Simulation summary

Crystal  Space group  Functional  Unit-cell volume (Z = 1) [Å³]
MgYIr2In2  P-3m1  DFT-PBEsol  115.7